First-principles data

r²SCAN+D3(BJ) gives TaMo3Se4S2Te2 in Cm a cell volume V (Z = 2) of 515.8 Å³.
vdW-DF2 gives CsRbMgI4 (cesium rubidium magnesium iodide) in Cmmm a cell volume V (Z = 4) of 1316 Å³.
DFT-PBE gives BiSbSe3 in Pmc21 a cell volume V (20 atoms) of 603.2 Å³.
PBE+U gives CsNiAlF6 (cesium nickel aluminum fluoride) in Imma a cell volume of 532.8 Å³ and a number of formula units Z of 4.
DFT (LDA) gives IrCo3Si4 (iridium cobalt silicide) in R3 a unit cell volume (hexagonal axes) of 267.6 Å³, a number of atoms in the cell of 24 and a volume per atom of 11.15 Å³.
DFT-PBEsol predicts that Ca2Y3ScO8 in Cm has a unit cell volume (28 atoms) of 372.7 Å³ and a volume per atom of 13.31 Å³.
rMS-RPBEl gives CaAuP (calcium gold phosphide) in P63/mmc a volume of the conventional unit cell of 128.3 Å³ and a number of atoms in the cell of 6.
DFT-r2SCAN gives Co2MnSi in P4/mmm a unit-cell volume (4 atoms) of 43.80 Å³.
DFT-r2SCAN predicts that intermetallic W7Cr in C2/m has a unit cell volume (Z = 2) of 243.8 Å³.
r²SCAN+U predicts that FeCrVO7 (iron chromium vanadium oxide) in Cc has a cell volume of 719.6 Å³ and a number of formula units Z of 4.
r²SCAN+rVV10 predicts that petzite Ag3AuTe2 has a conventional cell volume of 1114 Å³ and a number of formula units Z of 8.
PET-OMAD-S (machine-learned potential) predicts that TiNbN2 (titanium niobium nitride) in C2/m has a cell volume V of 238.3 Å³ and a number of atoms in the cell of 24.
DFT-r2SCAN gives intermetallic CoNi5Cu10 in Cmmm a cell volume (Z = 2) of 355.6 Å³.
MACE-MPA-0 (machine-learned potential) predicts that GdSH in P-6m2 has a unit-cell volume (3 atoms) of 47.22 Å³.
DFT-PBEsol gives cobalt monosilicide in Pnma a unit cell volume of 90.16 Å³ and a number of atoms in the cell of 8.
DFT-r2SCAN predicts that Sn3P2Se6 in P-3 has a unit cell volume (Z = 1) of 303.3 Å³.